Simulation summary

| crystal | space group | system | functional | remark | result | expt. |
|---|---|---|---|---|---|---|
| GaAg3 | Pm-3m | (111) in-plane biaxial strain of -1.6% | PBEsol | without LO-TO splitting | maximum zone-center phonon frequency (no LO-TO splitting) 188 1/cm | - |
| Bi3Zn2Ta3O14 | R-3m | - | r2SCAN | - | calculated lowest direct energy gap with spin–orbit effects 2.28 eV | - |
| Sr2Fe2F10·H2O | Cmce | - | r²SCAN+U | - | calculated bandgap 3.79 eV | - |
| Cu5TiAs | P4/mmm | fixed TiNi5As cell | HSE06 | - | density of states within about 0.2 eV of the Fermi energy 0.422 states/eV per atom | - |
| lead(II) telluride | Cmcm | - | r²SCAN+rVV10 | - | conduction-band effective mass 0.22 m_e | PbTe (halite, Fm-3m): electron mass = 0.21 m_e (density-of-states) |
| Fe3Zr2Ge | P6_3/mmc | - | PBEsol | - | electrical resistivity along the a axis at room temperature 40 μΩ·cm; c-axis resistivity at room temperature 24 μΩ·cm | - |
| Zr3Ru4In | R-3m | - | r2SCAN | - | wavelength at the reflectance minimum 690 nm; minimum reflectance of the dip 46 % | - |
| alpha-germanium(IV) nitride | - | - | r2SCAN | - | barrier height for polarisation switching, upper bound 181 meV/atom; upper bound to the double-well depth of the polar distortion 181 meV/atom; total-energy difference E(nonpolar reference) − E(polar) 181 meV/atom | - |
| AlZn2Pd8 | C2/m | - | r2SCAN | - | bare intraband plasma frequency ħω_p 4.46 eV; smallest principal Drude plasma energy ħω_p 3.58 eV; plasmonic figure of merit −ε′/ε″ at 633 nm 0.41; fraction of incident sunlight absorbed by an opaque specimen 36 %; T_vis of a 10 nm film 24 %; hyperbolic window width 0.00 eV | - |
| CaB5O7F3 | Cmc2_1 | - | r2SCAN | - | conduction-band effective mass 0.64 m_e | - |
| Pu4SrS8 | C2/m | - | r²SCAN+rVV10 | - | calculated fundamental gap including spin–orbit effects 0.00 eV | - |
| Ce2Rh | R-3m | - | PBEsol | without LO-TO splitting | maximum zone-center phonon frequency (no LO-TO splitting) 143 1/cm | - |
| CoAlO3 | R3c | - | r2SCAN | - | density 5.24 g/cm3; energy relative to competing phases 12 meV/atom; cohesive energy (E_coh) 5.67 eV per atom | - |
| magnesium tetrahydroaluminate | P-3m1 | - | HSE06 | - | calculated direct band gap 6.17 eV; calculated fundamental gap including spin–orbit effects 5.75 eV | - |
| Au2Y | I4/mmm | - | r2SCAN | - | principal EFG component Vzz at the Y site -0.55 ×10²¹ V/m²; quadrupole asymmetry parameter for yttrium 0.00 | - |
| Ga7As5Sb2 | P1 | - | GW (G0W0@r²SCAN) | - | calculated largest gap near EF 0.945 eV; calculated E_LUMO − E_HOMO 0.945 eV | - |